DFT results

rhombohedral Li₇SbO₆ in No. 146 / r2SCAN meta-GGA / largest linear electro-optic coefficient 0.59 pm/V / largest EO figure of merit n³r 3.02 pm/V / max. EO figure of merit n³r/ε_r (ε_r parallel to the field) 0.31 pm/V
trigonal CaSnTeO₆ in No. 149 / r2SCAN meta-GGA / largest linear electro-optic coefficient 0.10 pm/V / largest EO figure of merit n³r 0.63 pm/V / max. EO figure of merit n³r/ε_r (ε_r parallel to the field) 0.06 pm/V
orthorhombic Nd₄O₄Se₃ in No. 38 / r2SCAN meta-GGA / largest linear electro-optic coefficient 8.37 pm/V / largest EO figure of merit n³r 264 pm/V / max. EO figure of merit n³r/ε_r (ε_r parallel to the field) 22.8 pm/V
monoclinic Rb₂Bi₂(SeO₃)₃F₂ in No. 8 / r2SCAN meta-GGA / largest linear electro-optic coefficient 24.1 pm/V / largest EO figure of merit n³r 159 pm/V / max. EO figure of merit n³r/ε_r (ε_r parallel to the field) 6.52 pm/V
tetragonal Ga₂Te₃ (gallium sesquitelluride) in No. 109 / r2SCAN and r2SCAN+rVV10 / largest linear electro-optic coefficient 1.05 pm/V / largest EO figure of merit n³r 18.7 pm/V / max. EO figure of merit n³r/ε_r (ε_r parallel to the field) 2.21 pm/V
Ru2As3P in Pm / r2SCAN meta-GGA / largest linear electro-optic coefficient 1.22 pm/V / largest EO figure of merit n³r 99.1 pm/V / max. EO figure of merit n³r/ε_r (ε_r parallel to the field) 3.46 pm/V
tetragonal Ca₂GeB₂O₇ in No. 113 / r2SCAN meta-GGA / largest linear electro-optic coefficient 0.11 pm/V / largest EO figure of merit n³r 0.60 pm/V / max. EO figure of merit n³r/ε_r (ε_r parallel to the field) 0.08 pm/V
InSbSe3 in Cmc21 / r2SCAN and r2SCAN+rVV10 / largest linear electro-optic coefficient 11.4 pm/V / largest EO figure of merit n³r 502 pm/V / max. EO figure of merit n³r/ε_r (ε_r parallel to the field) 15.4 pm/V
orthorhombic Ca₂ZnAs₂ in No. 36 / r2SCAN meta-GGA / largest linear electro-optic coefficient 1.08 pm/V / largest EO figure of merit n³r 29.8 pm/V / max. EO figure of merit n³r/ε_r (ε_r parallel to the field) 1.79 pm/V
orthorhombic Lu₃TaO₇ in No. 20 / r2SCAN meta-GGA / largest linear electro-optic coefficient 0.77 pm/V / largest EO figure of merit n³r 6.74 pm/V / max. EO figure of merit n³r/ε_r (ε_r parallel to the field) 0.32 pm/V
triclinic BaSi₇P₁₀ in No. 1 / r2SCAN meta-GGA / largest linear electro-optic coefficient 6.05 pm/V / largest EO figure of merit n³r 197 pm/V / max. EO figure of merit n³r/ε_r (ε_r parallel to the field) 13.9 pm/V
alpha-SnSe in Pnma / r2SCAN+rVV10 / largest linear electro-optic coefficient 0.00 pm/V / largest EO figure of merit n³r 0.00 pm/V / max. EO figure of merit n³r/ε_r (ε_r parallel to the field) 0.00 pm/V
ZnHfN2 in P3m1 / r2SCAN meta-GGA / largest linear electro-optic coefficient 3.21 pm/V / largest EO figure of merit n³r 67.3 pm/V / max. EO figure of merit n³r/ε_r (ε_r parallel to the field) 1.83 pm/V